Calculations on the scandium gold aluminum germanide Sc3AuAl3Ge2 (P-62m, hexagonal) with r2SCAN yield an energy above hull (E_hull) of 0.0 meV per atom, an atomisation energy per atom of 4.51 eV per atom, a total DOS at the Fermi energy of 0.60 per eV per atom, a γ_band of 12.69 mJ/(mol K²), a mass per unit volume of 5.76 g/cm^3 and a formation energy per atom including spin-orbit coupling of -0.743 eV per atom.
Calculations on ordered W2.5Mo0.5Cr2 (P4/mmm, tetragonal) with r2SCAN yield an energy above hull (E_hull) of 138 meV per atom, an atomisation energy per atom of 5.81 eV per atom, a total DOS at the Fermi energy of 0.48 per eV per atom, a γ_band of 5.60 mJ/(mol K²), a mass per unit volume of 14.41 g/cm^3 and a formation energy per atom including spin-orbit coupling of 0.144 eV per atom.